DFT results

- YRh6Si4 in P-6m2: DFT (r2SCAN) Drude plasma frequency 3.36 eV, square root of the mean-square Fermi velocity 4.34 ×10⁵ m/s, product of electrical resistivity ρ and carrier mean free path λ 20.4 ×10⁻¹⁶ Ω m², lowest plasma frequency ω$_{p}$ 3.25 eV, maximum plasma energy ħω_p 3.57 eV, ρλ along the most favorable axis 18.7 ×10⁻¹⁶ Ω m²
- Co2Pd6Cu in Fmmm: DFT (r2SCAN) Drude plasma frequency 5.92 eV, square root of the mean-square Fermi velocity 6.21 ×10⁵ m/s, product of electrical resistivity ρ and carrier mean free path λ 10.1 ×10⁻¹⁶ Ω m², lowest plasma frequency ω$_{p}$ 5.29 eV, maximum plasma energy ħω_p 6.26 eV, ρλ along the most favorable axis 9.01 ×10⁻¹⁶ Ω m²
- V2CrRu in Fm-3m: DFT (r2SCAN) Drude plasma frequency 4.28 eV, square root of the mean-square Fermi velocity 4.11 ×10⁵ m/s, product of electrical resistivity ρ and carrier mean free path λ 12.2 ×10⁻¹⁶ Ω m², current spin polarization 22 %
- triclinic Fe$_{4}$Ge in P$\bar{1}$: DFT (r2SCAN) Drude plasma frequency 4.69 eV, square root of the mean-square Fermi velocity 5.22 ×10⁵ m/s, product of electrical resistivity ρ and carrier mean free path λ 13.5 ×10⁻¹⁶ Ω m², lowest plasma frequency ω$_{p}$ 4.42 eV, maximum plasma energy ħω_p 4.89 eV, ρλ along the most favorable axis 12.6 ×10⁻¹⁶ Ω m²
- orthorhombic NiRh$_{5}$Ir$_{6}$ in Immm: DFT (r2SCAN) Drude plasma frequency 6.06 eV, square root of the mean-square Fermi velocity 4.10 ×10⁵ m/s, product of electrical resistivity ρ and carrier mean free path λ 6.21 ×10⁻¹⁶ Ω m², lowest plasma frequency ω$_{p}$ 5.84 eV, maximum plasma energy ħω_p 6.22 eV, ρλ along the most favorable axis 5.94 ×10⁻¹⁶ Ω m²
- Ag2MnInSe4 in I-4: r2SCAN+rVV10 Drude plasma frequency 2.14 eV, square root of the mean-square Fermi velocity 3.24 ×10⁵ m/s, product of electrical resistivity ρ and carrier mean free path λ 40.2 ×10⁻¹⁶ Ω m², lowest plasma frequency ω$_{p}$ 2.11 eV, maximum plasma energy ħω_p 2.20 eV, ρλ along the most favorable axis 39.5 ×10⁻¹⁶ Ω m²
- tetragonal Y$_{2}$ZrIn$_{3}$ in P4/mmm: DFT (r2SCAN) Drude plasma frequency 3.96 eV, square root of the mean-square Fermi velocity 4.64 ×10⁵ m/s, product of electrical resistivity ρ and carrier mean free path λ 16.5 ×10⁻¹⁶ Ω m², lowest plasma frequency ω$_{p}$ 2.96 eV, maximum plasma energy ħω_p 4.37 eV, ρλ along the most favorable axis 13.5 ×10⁻¹⁶ Ω m²
- tetragonal ScZr$_{4}$Zn$_{5}$ in P4/mmm: DFT (r2SCAN) Drude plasma frequency 2.38 eV, square root of the mean-square Fermi velocity 2.69 ×10⁵ m/s, product of electrical resistivity ρ and carrier mean free path λ 27.2 ×10⁻¹⁶ Ω m², lowest plasma frequency ω$_{p}$ 2.04 eV, maximum plasma energy ħω_p 2.53 eV, ρλ along the most favorable axis 24.6 ×10⁻¹⁶ Ω m²